Simulation summary

At the HSE06 + SOC level, free carriers (electrons) in RhBa₂TeO₆ (R3̄m) shows a thermopower at 300 K for a doping level of 1e+18 cm⁻³ of -671 μV K⁻¹, a thermopower at 300 K for a doping level of 1e+19 cm⁻³ of -473 μV K⁻¹, a thermopower at 300 K for a doping level of 1e+20 cm⁻³ of -279 μV K⁻¹ and a thermopower at 300 K for a doping level of 1e+21 cm⁻³ of -99 μV K⁻¹.
At the r2SCAN + SOC level, hole carriers in ZnCd₃Te₄ (P4̄3m) shows a thermopower at 300 K for a doping level of 1e+18 cm⁻³ of 474 μV K⁻¹, a thermopower at 300 K for a doping level of 1e+19 cm⁻³ of 280 μV K⁻¹, a thermopower at 300 K for a doping level of 1e+20 cm⁻³ of 112 μV K⁻¹ and a thermopower at 300 K for a doping level of 1e+21 cm⁻³ of 32 μV K⁻¹.
At the r2SCAN + SOC level, hole carriers in AlZnAg₂F₇ (Imma) (remark: The holes are so heavy that they may hop rather than move in bands, which the calculation assumes) shows a thermopower at 300 K for a doping level of 1e+18 cm⁻³ of 809 μV K⁻¹, a thermopower at 300 K for a doping level of 1e+19 cm⁻³ of 610 μV K⁻¹, a thermopower at 300 K for a doping level of 1e+20 cm⁻³ of 412 μV K⁻¹ and a thermopower at 300 K for a doping level of 1e+21 cm⁻³ of 214 μV K⁻¹.
According to r2SCAN + SOC, electrons in RhSb3 (Im-3) (remark: The undoped crystal's own electrons and holes change the coefficient by 10 μV/K or more up to 10¹⁹ per cm³ at 300 K, up to 10²⁰ at 600 K and up to 10²⁰ at 900 K, and the second set's often at heavier doping and lower temperature too. Those values, of which some even have their sign reversed, hang on the gap, and on giving electrons and holes the same relaxation time. HSE06 gives these bands a gap of 0.09 eV) has a thermopower at 300 K for a doping level of 1e+18 cm⁻³ of -48 μV K⁻¹, a thermopower at 300 K for a doping level of 1e+19 cm⁻³ of -237 μV K⁻¹, a thermopower at 300 K for a doping level of 1e+20 cm⁻³ of -174 μV K⁻¹ and a thermopower at 300 K for a doping level of 1e+21 cm⁻³ of -57 μV K⁻¹.
At the r2SCAN + SOC level, hole carriers in AgTbSe₂ (I4₁md) (remark: The undoped crystal's own electrons and holes change the coefficient by 10 μV/K or more up to 10¹⁸ per cm³ at 900 K, and the second set's often at heavier doping and lower temperature too. Those values hang on the gap, and on giving electrons and holes the same relaxation time. r2SCAN usually makes a gap too narrow. In the DFT code and without spin-orbit coupling, HSE06 gives these bands a gap of 1.43 eV) shows a thermopower at 300 K for a doping level of 1e+18 cm⁻³ of 561 μV K⁻¹, a thermopower at 300 K for a doping level of 1e+19 cm⁻³ of 364 μV K⁻¹, a thermopower at 300 K for a doping level of 1e+20 cm⁻³ of 176 μV K⁻¹ and a thermopower at 300 K for a doping level of 1e+21 cm⁻³ of 34 μV K⁻¹.
At the HSE06 + SOC level, electrons in HfZnPN (R-3m) shows a thermopower at 300 K for a doping level of 1e+18 cm⁻³ of -570 μV K⁻¹, a thermopower at 300 K for a doping level of 1e+19 cm⁻³ of -373 μV K⁻¹, a thermopower at 300 K for a doping level of 1e+20 cm⁻³ of -182 μV K⁻¹ and a thermopower at 300 K for a doping level of 1e+21 cm⁻³ of -38 μV K⁻¹.
At the r2SCAN + SOC level, electrons in orthorhombic-I ZrO2 (Pbca) shows a thermopower at 300 K for a doping level of 1e+18 cm⁻³ of -653 μV K⁻¹, a thermopower at 300 K for a doping level of 1e+19 cm⁻³ of -455 μV K⁻¹, a thermopower at 300 K for a doping level of 1e+20 cm⁻³ of -258 μV K⁻¹ and a thermopower at 300 K for a doping level of 1e+21 cm⁻³ of -91 μV K⁻¹.
At the r2SCAN + SOC level, hole carriers in AlInO₂ (R3̄m) (remark: The undoped crystal's own electrons and holes change the coefficient by 10 μV/K or more up to 10¹⁸ per cm³ at 300 K, up to 10¹⁹ at 600 K and up to 10¹⁹ at 900 K, and the second set's often at heavier doping and lower temperature too. Those values hang on the gap, and on giving electrons and holes the same relaxation time. r2SCAN usually makes a gap too narrow. HSE06 gives these bands a gap of 0.38 eV) shows a thermopower at 300 K for a doping level of 1e+18 cm⁻³ of 372 μV K⁻¹, a thermopower at 300 K for a doping level of 1e+19 cm⁻³ of 186 μV K⁻¹ and a thermopower at 300 K for a doping level of 1e+20 cm⁻³ of 34 μV K⁻¹.
According to r2SCAN + SOC, free carriers (electrons) in Ga₄GeSb₂Te (I4̄2m) (remark: The undoped crystal's own electrons and holes change the coefficient by 10 μV/K or more up to 10¹⁸ per cm³ at 600 K and up to 10¹⁹ at 900 K, and the second set's often at heavier doping and lower temperature too. Those values hang on the gap, and on giving electrons and holes the same relaxation time. r2SCAN usually makes a gap too narrow. HSE06 gives these bands a gap of 0.74 eV) has a thermopower at 300 K for a doping level of 1e+18 cm⁻³ of -310 μV K⁻¹, a thermopower at 300 K for a doping level of 1e+19 cm⁻³ of -142 μV K⁻¹ and a thermopower at 300 K for a doping level of 1e+20 cm⁻³ of -55 μV K⁻¹.
According to r2SCAN + SOC, free carriers (electrons) in C₁₀H₁₆Li₄N₂O₁₀ (P1̄) (remark: The electrons are so heavy that they may hop rather than move in bands, which the calculation assumes) has a thermopower at 300 K for a doping level of 1e+18 cm⁻³ of -759 μV K⁻¹, a thermopower at 300 K for a doping level of 1e+19 cm⁻³ of -560 μV K⁻¹, a thermopower at 300 K for a doping level of 1e+20 cm⁻³ of -361 μV K⁻¹ and a thermopower at 300 K for a doping level of 1e+21 cm⁻³ of -153 μV K⁻¹.
According to r2SCAN + SOC, free carriers (electrons) in 15R-zinc sulphide (R3m) has a thermopower at 300 K for a doping level of 1e+20 cm⁻³ of -31 μV K⁻¹.
According to r2SCAN + SOC, holes in YRh3C (Pm-3m) (remark: The undoped crystal's own electrons and holes change the coefficient by 10 μV/K or more up to 10²⁰ per cm³ at 300 K, up to 10²¹ at 600 K and up to 10²¹ at 900 K, and the second set's often at heavier doping and lower temperature too. Those values, of which some even have their sign reversed, hang on the overlap, and on giving electrons and holes the same relaxation time. r2SCAN can close a real gap. HSE06 gives these bands no gap) has a thermopower at 300 K for a doping level of 1e+18 cm⁻³ of -10 μV K⁻¹, a thermopower at 300 K for a doping level of 1e+19 cm⁻³ of -10 μV K⁻¹, a thermopower at 300 K for a doping level of 1e+20 cm⁻³ of -9 μV K⁻¹ and a thermopower at 300 K for a doping level of 1e+21 cm⁻³ of 23 μV K⁻¹.
According to HSE06 + SOC, hole carriers in scheelite-type hafnium silicate has a thermopower at 300 K for a doping level of 1e+18 cm⁻³ of 709 μV K⁻¹, a thermopower at 300 K for a doping level of 1e+19 cm⁻³ of 511 μV K⁻¹, a thermopower at 300 K for a doping level of 1e+20 cm⁻³ of 316 μV K⁻¹ and a thermopower at 300 K for a doping level of 1e+21 cm⁻³ of 141 μV K⁻¹.
At the r2SCAN + SOC level, hole carriers in stannite CdAg₂GeSe₄ (remark: The undoped crystal's own electrons and holes change the coefficient by 10 μV/K or more up to 10¹⁹ per cm³ at 600 K and up to 10²⁰ at 900 K, and the second set's often at heavier doping and lower temperature too. Those values, of which some even have their sign reversed, hang on the gap, and on giving electrons and holes the same relaxation time. r2SCAN usually makes a gap too narrow. HSE06 gives these bands a gap of 0.81 eV) shows a thermopower at 300 K for a doping level of 1e+18 cm⁻³ of 481 μV K⁻¹, a thermopower at 300 K for a doping level of 1e+19 cm⁻³ of 305 μV K⁻¹, a thermopower at 300 K for a doping level of 1e+20 cm⁻³ of 162 μV K⁻¹ and a thermopower at 300 K for a doping level of 1e+21 cm⁻³ of 75 μV K⁻¹.
According to HSE06, free carriers (electrons) in half-Heusler BiPdHo has a thermopower at 300 K for a doping level of 1e+18 cm⁻³ of -289 μV K⁻¹, a thermopower at 300 K for a doping level of 1e+19 cm⁻³ of -262 μV K⁻¹, a thermopower at 300 K for a doping level of 1e+20 cm⁻³ of -171 μV K⁻¹ and a thermopower at 300 K for a doping level of 1e+21 cm⁻³ of -47 μV K⁻¹.
At the r2SCAN + SOC level, free carriers (electrons) in Ni₄Zr₂HfSb₄ (I4̄2m) (remark: The undoped crystal's own electrons and holes change the coefficient by 10 μV/K or more up to 10¹⁸ per cm³ at 600 K and up to 10¹⁹ at 900 K, and the second set's often at heavier doping and lower temperature too. Those values hang on the gap, and on giving electrons and holes the same relaxation time. HSE06 gives these bands a gap of 0.82 eV) shows a thermopower at 300 K for a doping level of 1e+18 cm⁻³ of -573 μV K⁻¹, a thermopower at 300 K for a doping level of 1e+19 cm⁻³ of -376 μV K⁻¹, a thermopower at 300 K for a doping level of 1e+20 cm⁻³ of -192 μV K⁻¹ and a thermopower at 300 K for a doping level of 1e+21 cm⁻³ of -57 μV K⁻¹.